First-principles data

Ca2SnO2S2 [C2/m, #12] / r2SCAN / bulk modulus (K): 64.6 GPa